DFT results

When AlFe2O7Sr2Y (Ima2, orthorhombic) is calculated with r2SCAN+U shifted to the HSE06 gap, the refractive index n along [100] at λ = 589 nm is 2.05, the refractive index at 589 nm for light polarized along b is 2.01 and the n (E ∥ c, λ = 589 nm) is 2.01.

We ran r2SCAN shifted to the HSE06 gap on CdBeSe2 (P-4m2) and found that its refractive index for 589 nm light polarised normal to the c axis is 2.58 and its n (E ∥ c, λ = 589 nm) is 2.65.